Calculated properties

compound & symmetry & functional & unit cell volume (Z = 20) [Å³] \\
\hline
ZrAs3 & Pnma & r²SCAN+D4 & 1650 \\